According to r2SCAN, YMgCuGa (F-43m, cubic) has a distance to the convex hull of 87 meV per atom, a cohesive energy Ec of 3.52 eV per atom, a DOS at the Fermi level of 0.31 per eV per atom, a band-structure Sommerfeld coefficient γ_band of 2.96 mJ/(mol K²) and a density ρ of 5.38 g/cm3.
At the r2SCAN level, Nb₂CrSi₂ (P4/mbm, tetragonal) shows a distance to the convex hull of 21 meV per atom, a cohesive energy Ec of 5.68 eV per atom, a DOS at the Fermi level of 0.43 per eV per atom, a band-structure Sommerfeld coefficient γ_band of 5.10 mJ/(mol K²) and a density ρ of 6.47 g/cm3.
At the r2SCAN level, Ni5Pd2Pt5 (C2/m) shows a distance to the convex hull of 41 meV per atom, a cohesive energy Ec of 5.06 eV per atom, a DOS at the Fermi level of 1.08 per eV per atom, a band-structure Sommerfeld coefficient γ_band of 30.5 mJ/(mol K²), a density ρ of 15.2 g/cm3 and a SOC-corrected formation energy of -0.067 eV per atom.
At the r2SCAN level, Sc4CoRu (P4/mmm) shows a distance to the convex hull of 0.0 meV per atom, a cohesive energy Ec of 4.89 eV per atom, a DOS at the Fermi level of 0.33 per eV per atom, a band-structure Sommerfeld coefficient γ_band of 4.62 mJ/(mol K²) and a density ρ of 4.81 g/cm3.
At the r2SCAN level, Sc2IrGe (P21/m) shows a distance to the convex hull of 72 meV per atom, a cohesive energy Ec of 5.71 eV per atom, a DOS at the Fermi level of 0.49 per eV per atom, a band-structure Sommerfeld coefficient γ_band of 4.68 mJ/(mol K²), a density ρ of 8.00 g/cm3 and a SOC-corrected formation energy of -0.942 eV per atom.
According to r2SCAN, SrPd₂ZnGa (I-4m2, tetragonal) has a distance to the convex hull of 66 meV per atom, a cohesive energy Ec of 3.49 eV per atom, a DOS at the Fermi level of 0.39 per eV per atom, a band-structure Sommerfeld coefficient γ_band of 4.60 mJ/(mol K²) and a density ρ of 7.20 g/cm3.
According to r2SCAN, MgTi2MnIr2Al2 (P-4m2) has a distance to the convex hull of 13 meV per atom, a cohesive energy Ec of 5.19 eV per atom, a DOS at the Fermi level of 0.24 per eV per atom, a band-structure Sommerfeld coefficient γ_band of 4.64 mJ/(mol K²), a density ρ of 8.63 g/cm3 and a SOC-corrected formation energy of -0.723 eV per atom.
According to r2SCAN+U, AgNiPtO₄ (Imma, orthorhombic) has a distance to the convex hull of 24 meV per atom, a DOS at the Fermi level of 0.24 per eV per atom, a band-structure Sommerfeld coefficient γ_band of 3.99 mJ/(mol K²), a density ρ of 8.48 g/cm3 and a SOC-corrected formation energy of -0.753 eV per atom.
According to r2SCAN, Y₂Au₆Ga (P-3m1, trigonal) has a distance to the convex hull of 51 meV per atom, a cohesive energy Ec of 4.16 eV per atom, a DOS at the Fermi level of 0.38 per eV per atom, a band-structure Sommerfeld coefficient γ_band of 8.01 mJ/(mol K²), a density ρ of 13.1 g/cm3 and a SOC-corrected formation energy of -0.661 eV per atom.
At the r2SCAN+rVV10 level, Sr₂In₂Bi₂As (C2/m, monoclinic) shows a distance to the convex hull of 92 meV per atom, a cohesive energy Ec of 3.15 eV per atom, a DOS at the Fermi level of 0.27 per eV per atom, a band-structure Sommerfeld coefficient γ_band of 4.48 mJ/(mol K²), a density ρ of 6.80 g/cm3 and a SOC-corrected formation energy of -0.678 eV per atom.
According to r2SCAN, Li₂Pd₂Cd₂InSn (P-4m2, tetragonal) has a distance to the convex hull of 0.0 meV per atom, a cohesive energy Ec of 2.87 eV per atom, a DOS at the Fermi level of 0.26 per eV per atom, a band-structure Sommerfeld coefficient γ_band of 4.88 mJ/(mol K²), a density ρ of 8.21 g/cm3 and a SOC-corrected formation energy of -0.472 eV per atom.
According to r2SCAN, MgAu₂Zn₆ (C2/m, monoclinic) has a distance to the convex hull of 47 meV per atom, a cohesive energy Ec of 2.11 eV per atom, a DOS at the Fermi level of 0.26 per eV per atom, a band-structure Sommerfeld coefficient γ_band of 5.49 mJ/(mol K²), a density ρ of 9.36 g/cm3 and a SOC-corrected formation energy of -0.186 eV per atom.